Simulation summary

| Formula | Symmetry | Method | Result |
|---|---|---|---|
| Np₂CeNa₃Se₆ | #12 | r2SCAN+rVV10 | modulus of the Ce atomic spin moment with SO coupling 1.04 μB; modulus of the Np atomic spin moment with SO coupling 3.59 μB; total spin magnetic moment with spin-orbit coupling 8.75 μB per formula unit |
| NpCdF₆ | #148 | r²SCAN | modulus of the Np atomic spin moment with SO coupling 2.45 μB; total spin magnetic moment with spin-orbit coupling 2.87 μB per formula unit |
| NbCo₂Te₃ | #11 | r2SCAN+rVV10 | modulus of the Nb atomic spin moment with SO coupling 0.16 μB |
| IrMnO₄ | #65 | r2SCAN+U | modulus of the Mn atomic spin moment with SO coupling 3.07 μB; modulus of the Ir atomic spin moment with SO coupling 0.52 μB; total spin magnetic moment with spin-orbit coupling 2.22 μB per formula unit |